{"compound": "La₂Ni₃AgSn₄", "space_group": "P4̄m2", "method": "DFT-r2SCAN", "interband ε2 (0.5 eV)": 50, "interband ε2 (0.75 eV)": 34, "interband ε2 (1 eV)": 22, "interband ε2 (1.25 eV)": 17, "interband ε2 (1.5 eV)": 16, "interband ε2 (2 eV)": 15}
{"compound": "Pd4Cu5Ge", "space_group": "P-1", "method": "DFT-r2SCAN", "interband ε2 (3 eV)": 9.8, "interband ε2 (5 eV)": 5.6}
{"compound": "Y₄RuIr", "space_group": "P2₁/c", "method": "DFT-r2SCAN", "interband ε2 (3 eV)": 13, "interband ε2 (5 eV)": 8.1}
{"compound": "Zr₂Zn₃Ga₃", "space_group": "Pmmm", "method": "DFT-r2SCAN", "interband ε2 (3 eV)": 23, "interband ε2 (5 eV)": 12}
{"compound": "ScFe₃Ge₂", "space_group": "P6₃/mmc", "method": "DFT-r2SCAN", "interband ε2 (3 eV)": 11, "interband ε2 (5 eV)": 8.0}
{"compound": "MgPd₅Zn₆", "space_group": "Immm", "method": "DFT-r2SCAN", "interband ε2 (0.5 eV)": 93, "interband ε2 (0.75 eV)": 40, "interband ε2 (1 eV)": 22, "interband ε2 (1.25 eV)": 19, "interband ε2 (1.5 eV)": 12, "interband ε2 (2 eV)": 6.7}
{"compound": "AuZnAl", "space_group": "F4̄3m", "method": "DFT-r2SCAN", "interband ε2 (3 eV)": 4.2, "interband ε2 (5 eV)": 4.6}
{"compound": "YZnGa₅", "space_group": "P4/mmm", "method": "DFT-r2SCAN", "interband ε2 (0.5 eV)": 138, "interband ε2 (0.75 eV)": 81, "interband ε2 (1 eV)": 58, "interband ε2 (1.25 eV)": 43, "interband ε2 (1.5 eV)": 36, "interband ε2 (2 eV)": 21}
{"compound": "RhCu₅Au₂", "space_group": "I4/mmm", "method": "DFT-r2SCAN", "interband ε2 (3 eV)": 9.7, "interband ε2 (5 eV)": 6.3}
{"compound": "CaLa₂Pt₄Ga₃", "space_group": "P4̄m2", "method": "DFT-r2SCAN", "interband ε2 (0.5 eV)": 85, "interband ε2 (0.75 eV)": 40, "interband ε2 (1 eV)": 32, "interband ε2 (1.25 eV)": 22, "interband ε2 (1.5 eV)": 13, "interband ε2 (2 eV)": 12}
{"compound": "WRh₉Ga₂", "space_group": "P4/mmm", "method": "DFT-r2SCAN", "interband ε2 (0.5 eV)": 100, "interband ε2 (0.75 eV)": 58, "interband ε2 (1 eV)": 56, "interband ε2 (1.25 eV)": 49, "interband ε2 (1.5 eV)": 45, "interband ε2 (2 eV)": 36}
{"compound": "CaRh₂Sn₂", "space_group": "P4/nmm", "method": "DFT-r2SCAN", "interband ε2 (0.5 eV)": 99, "interband ε2 (0.75 eV)": 50, "interband ε2 (1 eV)": 38, "interband ε2 (1.25 eV)": 28, "interband ε2 (1.5 eV)": 21, "interband ε2 (2 eV)": 11}
{"compound": "Sc₂Pd", "space_group": "Pnma", "method": "DFT-r2SCAN", "interband ε2 (3 eV)": 11, "interband ε2 (5 eV)": 8.1}
{"compound": "TaGe2", "space_group": "P6222", "method": "DFT-r2SCAN", "interband ε2 (0.5 eV)": 42, "interband ε2 (0.75 eV)": 35, "interband ε2 (1 eV)": 30, "interband ε2 (1.25 eV)": 23, "interband ε2 (1.5 eV)": 19, "interband ε2 (2 eV)": 30}
{"compound": "ScZn₃", "space_group": "P6₃/mmc", "method": "DFT-r2SCAN", "interband ε2 (3 eV)": 13, "interband ε2 (5 eV)": 10}
{"compound": "Mg₃Rh₂In₂", "space_group": "R3̄m", "method": "DFT-r2SCAN", "interband ε2 (0.5 eV)": 59, "interband ε2 (0.75 eV)": 28, "interband ε2 (1 eV)": 19, "interband ε2 (1.25 eV)": 13, "interband ε2 (1.5 eV)": 12, "interband ε2 (2 eV)": 13}
{"compound": "Sr₂MgRh₄Sn₃", "space_group": "P4̄m2", "method": "DFT-r2SCAN", "interband ε2 (3 eV)": 7.7, "interband ε2 (5 eV)": 4.2}
{"compound": "Ni₅Pt₂GaSi₂", "space_group": "P4/mbm", "method": "DFT-r2SCAN", "interband ε2 (0.5 eV)": 44, "interband ε2 (0.75 eV)": 61, "interband ε2 (1 eV)": 64, "interband ε2 (1.25 eV)": 48, "interband ε2 (1.5 eV)": 34, "interband ε2 (2 eV)": 22}
{"compound": "Cu₆Zn₅Al", "space_group": "Cmmm", "method": "DFT-r2SCAN", "interband ε2 (3 eV)": 15, "interband ε2 (5 eV)": 4.9}
{"compound": "Ca₃Ag₄Ge₄", "space_group": "Immm", "method": "DFT-r2SCAN", "interband ε2 (3 eV)": 15, "interband ε2 (5 eV)": 5.8}
{"compound": "Sc4Ir2Zn", "space_group": "R-3m", "method": "DFT-r2SCAN", "interband ε2 (3 eV)": 12, "interband ε2 (5 eV)": 9.8}
{"compound": "FeNi", "space_group": "C2/m", "method": "DFT-r2SCAN", "interband ε2 (3 eV)": 16, "interband ε2 (5 eV)": 5.5}
{"compound": "La2Pt4Al3Sn", "space_group": "P-4m2", "method": "DFT-r2SCAN", "interband ε2 (0.5 eV)": 68, "interband ε2 (0.75 eV)": 58, "interband ε2 (1 eV)": 37, "interband ε2 (1.25 eV)": 27, "interband ε2 (1.5 eV)": 18, "interband ε2 (2 eV)": 13}
{"compound": "MgPtZn₂", "space_group": "Pnma", "method": "DFT-r2SCAN", "interband ε2 (3 eV)": 10, "interband ε2 (5 eV)": 5.2}
{"compound": "BaLa2ScO5", "space_group": "Immm", "method": "DFT-r2SCAN", "interband ε2 (3 eV)": 1.0, "interband ε2 (5 eV)": 1.9}
{"compound": "Ti10Ga3As3", "space_group": "P-62m", "method": "DFT-r2SCAN", "interband ε2 (0.5 eV)": 47, "interband ε2 (0.75 eV)": 35, "interband ε2 (1 eV)": 31, "interband ε2 (1.25 eV)": 31, "interband ε2 (1.5 eV)": 31, "interband ε2 (2 eV)": 23}
{"compound": "Sr₃Cu₄Si₂", "space_group": "C2/m", "method": "DFT-r2SCAN", "interband ε2 (3 eV)": 6.8, "interband ε2 (5 eV)": 5.8}
{"compound": "BaSr₃Ag₄", "space_group": "Im3̄m", "method": "DFT-r2SCAN", "interband ε2 (0.5 eV)": 34, "interband ε2 (0.75 eV)": 7.3, "interband ε2 (1 eV)": 4.4, "interband ε2 (1.25 eV)": 2.7, "interband ε2 (1.5 eV)": 2.5, "interband ε2 (2 eV)": 7.7}
{"compound": "BaIr₂Sn₂", "space_group": "I4/mmm", "method": "DFT-r2SCAN", "interband ε2 (0.5 eV)": 49, "interband ε2 (0.75 eV)": 24, "interband ε2 (1 eV)": 20, "interband ε2 (1.25 eV)": 16, "interband ε2 (1.5 eV)": 12, "interband ε2 (2 eV)": 16}
{"compound": "MnFeZnGa", "space_group": "I4̄m2", "method": "DFT-r2SCAN", "interband ε2 (0.5 eV)": 30, "interband ε2 (0.75 eV)": 28, "interband ε2 (1 eV)": 22, "interband ε2 (1.25 eV)": 19, "interband ε2 (1.5 eV)": 19, "interband ε2 (2 eV)": 16}
{"compound": "YMg₃", "space_group": "Pm3̄m", "method": "DFT-r2SCAN", "interband ε2 (0.5 eV)": 58, "interband ε2 (0.75 eV)": 55, "interband ε2 (1 eV)": 33, "interband ε2 (1.25 eV)": 27, "interband ε2 (1.5 eV)": 18, "interband ε2 (2 eV)": 10}
{"compound": "Y₆Ni₂Al", "space_group": "Immm", "method": "DFT-r2SCAN", "interband ε2 (0.5 eV)": 54, "interband ε2 (0.75 eV)": 46, "interband ε2 (1 eV)": 38, "interband ε2 (1.25 eV)": 31, "interband ε2 (1.5 eV)": 25, "interband ε2 (2 eV)": 17}